Simulation summary

compound & symmetry & case & theory & Seebeck coefficient α for a doping density of 1e+18/cm³ at 600 K [μV K⁻¹] & Seebeck coefficient α for a doping density of 1e+19/cm³ at 600 K [μV K⁻¹] & Seebeck coefficient α for a doping density of 1e+20/cm³ at 600 K [μV K⁻¹] & Seebeck coefficient α for a doping density of 1e+21/cm³ at 600 K [μV K⁻¹] \\
\hline
ZnPdTeO6 & P-31c & electrons & HSE06 with spin–orbit coupling & -754 & -556 & -358 & -169 \\